Computed values

Within r²SCAN, Fe4ZnB4 in Pmmn is found to have a unit-cell volume of 156.6 Å³ and a number of formula units Z of 2.

CuP$_{2}$MoSe$_{6}$ in C2/m was studied in r2SCAN+rVV10, where its unit-cell volume (Z = 4) equals 866.2 Å³.

CsRbNaAs in P6$_{3}$mc was studied in HSE, where its unit-cell volume (Z = 2) equals 314.1 Å³.

C$_{7}$H$_{3}$F$_{2}$Bi in P2$_{1}$/m was studied in rVV10, where its unit-cell volume (26 atoms) equals 347.4 Å³ and its volume per atom equals 13.36 Å³.

antiperovskite Ti$_{3}$InN was studied in GGA-PBEsol, where its unit-cell volume (5 atoms) equals 71.45 Å³.

Au5PbGe in P4/mmm was studied in DFT-LDA, where its unit-cell volume (7 atoms) equals 132.5 Å³ and its volume per atom equals 18.93 Å³.

Ti$_{3}$SnO$_{8}$ in C2/m was studied in B3LYP, where its unit-cell volume equals 657.6 Å³, its number of atoms in the cell equals 48 and its volume per atom equals 13.70 Å³.

BaNi$_{7}$Sn$_{12}$ in Im$\bar{3}$ was studied in r²SCAN, where its unit-cell volume equals 872.0 Å³ and its number of atoms in the cell equals 40.

PO2 in P21/c was studied in r2SCAN+D3(BJ), where its unit-cell volume (12 atoms) equals 147.8 Å³.

Ba$_{3}$CaOCl$_{6}$ in P6$_{3}$mc was studied in r2SCAN+rVV10, where its unit-cell volume (Z = 2) equals 609.2 Å³ and its volume per atom equals 27.69 Å³.

Within r2SCAN+U, KTl$_{2}$MoF$_{6}$ in Fm$\bar{3}$m is found to have a unit-cell volume of 742.4 Å³ and a number of formula units Z of 4.

Within r2SCAN+rVV10, Ti3TaN4 in Pm-3m is found to have a unit-cell volume of 78.00 Å³ and a number of formula units Z of 1.

In$_{2}$Ga$_{3}$N$_{5}$ in R3m was studied in SevenNet-l3i5+D3(BJ) (machine-learned potential), where its unit-cell volume (hexagonal axes, 30 atoms) equals 395.4 Å³.

Within r²SCAN, RuH3 in Pm-3m is found to have a unit-cell volume of 22.09 Å³ and a number of formula units Z of 1.

hexagonal NbSi$_{2}$ was studied in r²SCAN, where its unit-cell volume equals 131.0 Å³, its number of formula units Z equals 3 and its volume per atom equals 14.56 Å³.

InB$_{3}$P$_{4}$ in R3m was studied in GGA-PBE, where its unit-cell volume (hexagonal axes, 24 atoms) equals 365.0 Å³.

TiCuSi2 in P4/nmm was studied in r²SCAN, where its unit-cell volume equals 108.7 Å³ and its number of atoms in the cell equals 8.

NaPb$_{2}$Cl$_{5}$ in Cmcm was studied in r2SCAN+rVV10, where its unit-cell volume (Z = 4) equals 1060 Å³ and its volume per atom equals 33.11 Å³.

Bi$_{2}$HfO$_{4}$Se in P2$_{1}$/c was studied in r2SCAN+rVV10, where its unit-cell volume equals 501.4 Å³ and its number of formula units Z equals 4.

Within GGA-PBE, MgIrGa$_{2}$ in P4$_{2}$/mnm is found to have a unit-cell volume of 297.9 Å³ and a number of atoms in the cell of 16.

PtAg$_{3}$ in Pm$\bar{3}$m was studied in EAM (force field), where its unit-cell volume (4 atoms) equals 63.72 Å³ and its volume per atom equals 15.93 Å³.

Within PBE+U, Ba$_{5}$CoCr$_{4}$O$_{14}$ in P$\bar{3}$m1 is found to have a unit-cell volume of 349.2 Å³, a number of atoms in the cell of 24 and a volume per atom of 14.55 Å³.

Within r2SCAN+rVV10, Zr$_{2}$RuGe in P2$_{1}$/m is found to have a unit-cell volume (Z = 2) of 150.0 Å³.

Rb$_{2}$AgAuI$_{6}$ in P2$_{1}$/c was studied in r2SCAN+rVV10, where its unit-cell volume equals 783.6 Å³ and its number of formula units Z equals 2.

Within r²SCAN, Mg$_{6}$Ir$_{2}$Pd in P$\bar{3}$m1 is found to have a unit-cell volume of 149.0 Å³ and a number of atoms in the cell of 9.

Within DFT-LDA, Cs$_{2}$HF in P4/mmm is found to have a unit-cell volume of 102.3 Å³ and a number of atoms in the cell of 4.

Li$_{2}$FeOF$_{3}$ in P4$_{1}$ was studied in PBE+U, where its unit-cell volume (28 atoms) equals 301.0 Å³.

zinc-blende SnGe was studied in GGA-PBE, where its unit-cell volume equals 244.3 Å³ and its number of formula units Z equals 4.

hexagonal Mg$_{2}$Ni was studied in PET-OMat-S (machine-learned potential), where its unit-cell volume equals 305.6 Å³ and its number of formula units Z equals 6.

HgP$_{2}$ in P6$_{3}$/mmc was studied in GGA-PBEsol, where its unit-cell volume (6 atoms) equals 124.1 Å³.

FeNi in R-3m was studied in MEAM (force field), where its unit-cell volume (hexagonal axes) equals 68.78 Å³, its number of formula units Z equals 3 and its volume per atom equals 11.46 Å³.

Within r²SCAN, Cu$_{3}$GeSe$_{2}$S$_{2}$ in C2 is found to have a unit-cell volume of 311.2 Å³ and a number of formula units Z of 2.